Computed values

| crystal | symmetry | method | result |
|---|---|---|---|
| delta-Ni2Al3 | P-3m1 | EAM (force field) | unit cell volume 78.66 Å³; number of atoms in the cell 5 |
| PuCoSb2 | P4/nmm, no. 129 | r2SCAN | conventional cell volume (8 atoms) 183.3 Å³ |
| chalcopyrite ZnSiAs2 | I-42d, no. 122 | r²SCAN+rVV10 | volume of the unit cell (Z = 4) 339.7 Å³; volume per atom 21.23 Å³ |
| YTe5 | Cmcm, no. 63 | r²SCAN+D4 | unit cell volume (Z = 4) 876.5 Å³; volume per atom 36.52 Å³ |
| BaGdF5 | C2/c, no. 15 | PBE | cell volume V (28 atoms) 533.4 Å³; volume per atom 19.05 Å³ |
| TlGa3AlN5 | R3m, no. 160 | PBEsol | cell volume V (hexagonal axes) 367.1 Å³; number of formula units Z 3 |
| YScIn2N4 | Pmm2, no. 25 | PET-OMat-S (machine-learned potential) | unit cell volume 104.8 Å³; number of atoms in the cell 8 |
| Zr3Ag | Pm-3m, no. 221 | PBEsol | unit cell volume (4 atoms) 81.93 Å³ |
| Ti3Ag | Pm-3n, no. 223 | PET-OMAD-S (machine-learned potential) | volume of the unit cell 130.0 Å³; number of atoms in the cell 8 |
| Ni7PdIn4 | P-6m2 | r2SCAN | cell volume V (Z = 1) 170.1 Å³ |
| spinel MgIn2S4 | - | PET-OMat-S (machine-learned potential) | cell volume V (56 atoms) 1291 Å³ |
| Ag4TeS5 | I4/m, no. 87 | HSE06 | volume of the conventional unit cell 392.4 Å³; number of atoms in the cell 20; volume per atom 19.62 Å³ |
| GeSiO4 | Cmmm, no. 65 | rigid-ion Morse (force field) | unit cell volume 106.4 Å³; number of atoms in the cell 12 |
| Sr4Sn2Bi5 | P2/m | r2SCAN | unit-cell volume 385.5 Å³; number of formula units Z 1 |
| La3Rh2Si4 | C2/m, no. 12 | r2SCAN | cell volume (18 atoms) 394.2 Å³ |
| HfZrBSi | P4/mmm, no. 123 | MACE-MPA-0 (machine-learned potential) | volume of the conventional unit cell 67.42 Å³; number of formula units Z 1 |